When CoFe2Se4 (space group C2/m) is calculated with r²SCAN, the energy above hull is 99 meV/atom, the cohesive energy is 3.75 eV/atom, the states at Fermi level is 0.33 per eV per atom, the unenhanced Sommerfeld coefficient is 5.53 mJ/(mol K²) and the density is 5.86 g/cm³. When V$_{2}$CuAl (space group P4/mmm) is calculated with r²SCAN, the energy above hull is 17 meV/atom, the cohesive energy is 4.44 eV/atom, the states at Fermi level is 0.45 per eV per atom, the unenhanced Sommerfeld coefficient is 4.28 mJ/(mol K²) and the density is 5.92 g/cm³. We ran PBEsol+DMFT on V$_{2}$TiWS$_{8}$ (space group Pmm2) and found that its electronic heat capacity coefficient γ is 36.25 mJ/(mol K²). We ran r²SCAN on YSb$_{3}$O$_{9}$ (space group P2$_{1}$/m) and found that its isochoric heat capacity (50 K) is 26 J/(mol K), its isochoric heat capacity (100 K) is 87 J/(mol K), its isochoric heat capacity (200 K) is 183 J/(mol K), its isochoric heat capacity (298 K) is 238 J/(mol K), its isochoric heat capacity (600 K) is 296 J/(mol K) and its isochoric heat capacity (1000 K) is 313 J/(mol K). We ran r2SCAN+rVV10 on Sr2CuAl (space group R3m) and found that its energy above hull is 69 meV/atom, its cohesive energy is 3.06 eV/atom, its states at Fermi level is 0.69 per eV per atom, its unenhanced Sommerfeld coefficient is 6.52 mJ/(mol K²) and its density is 3.27 g/cm³. We ran r2SCAN+rVV10 on RbAmPo2 (space group R-3m) and found that its energy above hull is 12 meV/atom, its cohesive energy is 3.26 eV/atom, its states at Fermi level is 0.84 per eV per atom, its unenhanced Sommerfeld coefficient is 7.88 mJ/(mol K²), its density is 7.52 g/cm³ and its formation energy with spin-orbit coupling is -1.129 eV/atom. When amorphous Si55H37N8 at 2.264 g/cm³ is calculated with r2SCAN+rVV10 (remark: a learned potential made the glass), the vibrational entropy at 300 K is 1.62 k_B per atom and the zero-point energy is 127 meV/atom. We ran PBEsol+DMFT on Ta2V3N5 (space group P-6m2) and found that its electronic heat capacity coefficient γ is 1.91 mJ/(mol K²). When Si7C (space group P-43m) is calculated with r²SCAN, the vibrational entropy (50 K) is 4.0 J/(mol K), the vibrational entropy (100 K) is 24.8 J/(mol K), the vibrational entropy (200 K) is 80.0 J/(mol K), the vibrational entropy (298 K) is 133.6 J/(mol K), the vibrational entropy (600 K) is 252.8 J/(mol K) and the vibrational entropy (1000 K) is 349.6 J/(mol K). When Nb$_{5}$Fe (space group P4/mmm) is calculated with r²SCAN, the energy above hull is 44 meV/atom, the cohesive energy is 6.10 eV/atom, the states at Fermi level is 1.05 per eV per atom, the unenhanced Sommerfeld coefficient is 14.82 mJ/(mol K²) and the density is 8.50 g/cm³. When the (0001) surface of Ru2Co (space group P-3m1) (6.3 Å film) is calculated with PBEsol+DMFT, the electronic heat capacity coefficient γ is 18.663 mJ/(mol K²). We ran r²SCAN on LaNiRhGaP (space group P4/nmm) and found that its energy above hull is 69 meV/atom, its cohesive energy is 5.04 eV/atom, its states at Fermi level is 0.57 per eV per atom, its unenhanced Sommerfeld coefficient is 6.75 mJ/(mol K²) and its density is 7.98 g/cm³. When manganese difluoride (MnF2) (space group Pbcn) is calculated with r2SCAN+U, the vibrational entropy (50 K) is 5.7 J/(mol K), the vibrational entropy (100 K) is 21.3 J/(mol K), the vibrational entropy (200 K) is 53.1 J/(mol K), the vibrational entropy (298 K) is 78.0 J/(mol K), the vibrational entropy (600 K) is 126.6 J/(mol K) and the vibrational entropy (1000 K) is 164.1 J/(mol K). In experiments on MnF2 (tetragonal, P42/mnm), the standard entropy is 93 J/(mol K) (298 K). When rocksalt silver monofluoride (AgF) (space group Fm$\bar{3}$m) is calculated with r²SCAN, the energy above hull is 20 meV/atom, the cohesive energy is 3.01 eV/atom, the states at Fermi level is 0.06 per eV per atom, the unenhanced Sommerfeld coefficient is 0.26 mJ/(mol K²) and the density is 7.07 g/cm³. As measured, AgF (Fm-3m) has a cohesive energy of 571 kJ/mol (heats of formation) and a density of 7.076 g/cm³ (293 K). When Ba3Al(BO3)3 (space group R-3) is calculated with r²SCAN, the vibrational entropy (50 K) is 22 J/(mol K), the vibrational entropy (100 K) is 80 J/(mol K), the vibrational entropy (200 K) is 195 J/(mol K), the vibrational entropy (298 K) is 291 J/(mol K), the vibrational entropy (600 K) is 507 J/(mol K) and the vibrational entropy (1000 K) is 691 J/(mol K). We ran r²SCAN on ordered Sr$_{0.5}$Ca$_{0.5}$Ag$_{3}$ (space group Pmm2) and found that its energy above hull is 62 meV/atom, its cohesive energy is 2.81 eV/atom, its states at Fermi level is 0.36 per eV per atom, its unenhanced Sommerfeld coefficient is 3.40 mJ/(mol K²) and its density is 7.07 g/cm³. We ran r²SCAN on Mn$_{3}$PdN antiperovskite and found that its heat capacity at constant pressure at 300 K is 112.5 J/(mol K), its specific heat at 300 K is 0.394 J/(g K) and its electrons part of heat capacity is 1.5 J/(mol K). We ran r²SCAN on ZrRh$_{2}$Zn (space group P4/mmm) and found that its energy above hull is 70 meV/atom, its cohesive energy is 5.29 eV/atom, its states at Fermi level is 0.38 per eV per atom, its unenhanced Sommerfeld coefficient is 3.56 mJ/(mol K²) and its density is 9.73 g/cm³. We ran r2SCAN+rVV10 on Na$_{2}$MnNpTe$_{4}$ (space group P2/m) and found that its energy above hull is 47 meV/atom, its cohesive energy is 3.58 eV/atom, its states at Fermi level is 0.35 per eV per atom, its unenhanced Sommerfeld coefficient is 6.72 mJ/(mol K²), its density is 5.88 g/cm³ and its formation energy with spin-orbit coupling is -0.978 eV/atom. When ZnMn$_{2}$O$_{6}$ (space group P$\bar{3}$1m) is calculated with r2SCAN+U, the isochoric heat capacity (50 K) is 19.8 J/(mol K), the isochoric heat capacity (100 K) is 61.2 J/(mol K), the isochoric heat capacity (200 K) is 131.4 J/(mol K), the isochoric heat capacity (298 K) is 170.1 J/(mol K), the isochoric heat capacity (600 K) is 207.9 J/(mol K) and the isochoric heat capacity (1000 K) is 218.7 J/(mol K). We ran PBEsol+DMFT on Pd$_{4}$CuAg (space group C2/m) (at the lattice parameters of Pd$_{4}$CuIn) and found that its electronic heat capacity coefficient γ is 17.532 mJ/(mol K²). When NaBeSb (space group P6$_{3}$/mmc) is calculated with r²SCAN, the isochoric heat capacity (50 K) is 23.4 J/(mol K), the isochoric heat capacity (100 K) is 43.2 J/(mol K), the isochoric heat capacity (200 K) is 58.8 J/(mol K), the isochoric heat capacity (298 K) is 65.7 J/(mol K), the isochoric heat capacity (600 K) is 72.3 J/(mol K) and the isochoric heat capacity (1000 K) is 73.8 J/(mol K). When CsCl-type YbAg is calculated with r²SCAN, the isochoric heat capacity (50 K) is 33.8 J/(mol K), the isochoric heat capacity (100 K) is 44.8 J/(mol K), the isochoric heat capacity (200 K) is 48.6 J/(mol K), the isochoric heat capacity (298 K) is 49.2 J/(mol K), the isochoric heat capacity (600 K) is 49.8 J/(mol K) and the isochoric heat capacity (1000 K) is 49.8 J/(mol K). We ran r²SCAN on Y$_{5}$Si$_{3}$ (space group P6$_{3}$/mcm) and found that its isochoric heat capacity (50 K) is 56.0 J/(mol K), its isochoric heat capacity (100 K) is 125.6 J/(mol K), its isochoric heat capacity (200 K) is 174.4 J/(mol K), its isochoric heat capacity (298 K) is 187.2 J/(mol K), its isochoric heat capacity (600 K) is 196.0 J/(mol K) and its isochoric heat capacity (1000 K) is 198.4 J/(mol K). Experimentally, it has a heat capacity of 187.1 J/(mol K) (293.8 K).